DFT results

crystal	symmetry	expt.	method	result
C17H15N3OS	No. 2	-	r²SCAN+rVV10 shifted to the HSE06 gap	n∞ 1.94; optical dielectric constant 3.75; real part of the complex refractive index at 589 nm 2.07; Δn(λ → ∞) 0.669; double refraction for 589 nm light 0.890; direct absorption onset at α = 1 μm⁻¹ 2.80 eV
Pu2SrRb3O9	No. 8	-	r²SCAN shifted to the HSE06 gap	n∞ 2.10; optical dielectric constant 4.41; real part of the complex refractive index at 589 nm 2.23; Δn(λ → ∞) 0.059; double refraction for 589 nm light 0.072; direct absorption onset at α = 1 μm⁻¹ 2.45 eV
Y6RhBr10	P-1	-	r²SCAN+rVV10 shifted to the HSE06 gap	n∞ 2.71; optical dielectric constant 7.33; real part of the complex refractive index at 589 nm 2.06; Δn(λ → ∞) 0.263; double refraction for 589 nm light 0.492; direct absorption onset at α = 1 μm⁻¹ 0.58 eV
beta-PdCl2	-	PdCl2 (monoclinic, P21/c): refractive index 1.75 (at 589 nm, least principal value)	r²SCAN+rVV10 shifted to the HSE06 gap	n∞ 2.42; optical dielectric constant 5.84; real part of the complex refractive index at 589 nm 2.73; Δn(λ → ∞) 0.038; double refraction for 589 nm light 0.061; direct absorption onset at α = 1 μm⁻¹ 2.69 eV
BeKPO4	No. 33	-	r²SCAN shifted to the HSE06 gap	n∞ 1.55; optical dielectric constant 2.40; real part of the complex refractive index at 589 nm 1.56; Δn(λ → ∞) 0.009; double refraction for 589 nm light 0.010; Abbe number Vd 91
InCuSiS4	No. 82	-	r²SCAN shifted to the HSE06 gap	n∞ 2.41; optical dielectric constant 5.82; real part of the complex refractive index at 589 nm 2.57; Δn(λ → ∞) 0.055; double refraction for 589 nm light 0.069; Abbe number Vd 10
MnTl2Te2	No. 72	-	r²SCAN+rVV10 shifted to the HSE06 gap	n∞ 3.26; optical dielectric constant 10.6; real part of the complex refractive index at 589 nm 4.34; Δn(λ → ∞) 0.102; double refraction for 589 nm light 0.623; direct absorption onset at α = 1 μm⁻¹ 1.80 eV
CuAcPbS3	No. 11	-	r²SCAN+rVV10 shifted to the HSE06 gap	n∞ 2.65; optical dielectric constant 7.00; real part of the complex refractive index at 589 nm 2.84; Δn(λ → ∞) 0.039; double refraction for 589 nm light 0.070; direct absorption onset at α = 1 μm⁻¹ 2.67 eV
MgCaSiO4	No. 62	refractive index 1.65 (monticellite, at 589 nm, single mean value for anisotropic crystal), size of the birefringence 0.017 (monticellite, at 589 nm)	r²SCAN shifted to the HSE06 gap	n∞ 1.69; optical dielectric constant 2.86; real part of the complex refractive index at 589 nm 1.71; Δn(λ → ∞) 0.005; double refraction for 589 nm light 0.004; Abbe number Vd 64
ThBrF3	Pnma	-	r²SCAN shifted to the HSE06 gap	n∞ 1.81; optical dielectric constant 3.27; real part of the complex refractive index at 589 nm 1.84; Δn(λ → ∞) 0.054; double refraction for 589 nm light 0.058; Abbe number Vd 41
CdPbGe2Cl8	No. 2	-	r²SCAN+rVV10 shifted to the HSE06 gap	n∞ 2.02; optical dielectric constant 4.09; real part of the complex refractive index at 589 nm 2.10; Δn(λ → ∞) 0.068; double refraction for 589 nm light 0.080; Abbe number Vd 19
SrMg30FeO32	P4/mmm	-	r²SCAN+U shifted to the HSE06 gap	n∞ 1.74; optical dielectric constant 3.02; real part of the complex refractive index at 589 nm 1.76; Δn(λ → ∞) 0.002; double refraction for 589 nm light 0.003; Abbe number Vd 53
Sr2PtRhO6	C2/m	-	r²SCAN shifted to the HSE06 gap	n∞ 3.37; optical dielectric constant 11.4; real part of the complex refractive index at 589 nm 4.22; Δn(λ → ∞) 0.486; double refraction for 589 nm light 0.714; direct absorption onset at α = 1 μm⁻¹ 1.48 eV
In3OCl7	No. 156	-	r²SCAN+rVV10 shifted to the HSE06 gap	n∞ 1.86; optical dielectric constant 3.48; real part of the complex refractive index at 589 nm 1.90; Δn(λ → ∞) 0.039; double refraction for 589 nm light 0.040; Abbe number Vd 32
NH4C2HO4	P21/c	-	r²SCAN+rVV10 shifted to the HSE06 gap	n∞ 1.56; optical dielectric constant 2.44; real part of the complex refractive index at 589 nm 1.58; Δn(λ → ∞) 0.279; double refraction for 589 nm light 0.296; Abbe number Vd 55
Rb3NpO4(OH)2·3H2O	No. 15	-	r²SCAN shifted to the HSE06 gap with spin–orbit coupling	n∞ 1.65; optical dielectric constant 2.73; real part of the complex refractive index at 589 nm 1.68; Δn(λ → ∞) 0.139; double refraction for 589 nm light 0.150; Abbe number Vd 36
Ca3K2Si3O10	No. 2	-	r²SCAN shifted to the HSE06 gap	n∞ 1.64; optical dielectric constant 2.69; real part of the complex refractive index at 589 nm 1.65; Δn(λ → ∞) 0.010; double refraction for 589 nm light 0.010; Abbe number Vd 65
MgUCl6	C2/m	-	r²SCAN+rVV10 shifted to the HSE06 gap	n∞ 1.77; optical dielectric constant 3.13; real part of the complex refractive index at 589 nm 1.80; Δn(λ → ∞) 0.066; double refraction for 589 nm light 0.074; Abbe number Vd 36
TiAl2Cl8	No. 14	-	r²SCAN+U+rVV10 shifted to the HSE06 gap	n∞ 1.70; optical dielectric constant 2.91; real part of the complex refractive index at 589 nm 1.73; Δn(λ → ∞) 0.034; double refraction for 589 nm light 0.037; Abbe number Vd 43
HgCuCsS2	No. 13	-	r²SCAN+rVV10 shifted to the HSE06 gap	n∞ 2.32; optical dielectric constant 5.37; real part of the complex refractive index at 589 nm 2.47; Δn(λ → ∞) 0.176; double refraction for 589 nm light 0.229; Abbe number Vd 9.9
BiAu2Cs4As	No. 38	-	r²SCAN+rVV10 shifted to the HSE06 gap	n∞ 2.71; optical dielectric constant 7.36; real part of the complex refractive index at 589 nm 3.35; Δn(λ → ∞) 0.499; double refraction for 589 nm light 1.370; direct absorption onset at α = 1 μm⁻¹ 1.75 eV
AlPbF5	No. 87	-	r²SCAN shifted to the HSE06 gap with spin–orbit coupling	n∞ 1.63; optical dielectric constant 2.65; real part of the complex refractive index at 589 nm 1.65; Δn(λ → ∞) 0.013; double refraction for 589 nm light 0.013; Abbe number Vd 46
Mg2NF	I41/amd	-	r²SCAN shifted to the HSE06 gap	n∞ 1.82; optical dielectric constant 3.30; real part of the complex refractive index at 589 nm 1.86; Δn(λ → ∞) 0.035; double refraction for 589 nm light 0.043; Abbe number Vd 27
Cu2InAlSe2S2	C2	-	r²SCAN shifted to the HSE06 gap	n∞ 2.61; optical dielectric constant 6.82; real part of the complex refractive index at 589 nm 2.90; Δn(λ → ∞) 0.026; double refraction for 589 nm light 0.061; direct absorption onset at α = 1 μm⁻¹ 1.77 eV